At the r2SCAN+rVV10 with HSE06 band edges level, the cubic rhodium(111)/orthorhombic antimony selenide (100) interface (remark: this method failed a lab check: a barrier's change between two metals on one substrate) shows an n-type Schottky barrier height of 0.96 eV and a p-type Schottky barrier height of 0.38 eV.
According to DFT (r2SCAN), Y6As5Se (space group C2/m) has a V_zz(Se) of 0.13 ×10²¹ V/m² and an asymmetry parameter of the electric field gradient at Se of 0.30.
At the DFT (r2SCAN) level, the CdZnTe2(110)–PtSn4 interface shows an interfacial energy γ of 0.54 J m⁻².
At the DFT (r2SCAN) level, BaAg2BS4 (space group I-42m) (remark: metallic, and in good metals electrons carry most of the heat) shows a Pugh ratio (K/G) of 2.50, a longitudinal wave speed c_L of 4.42 km/s, a transverse sound velocity of 2.26 km/s, an average sound speed v_avg of 2.53 km/s, a Debye temperature θ_D of 275 K and a κ_L,min of 0.66 W/m·K.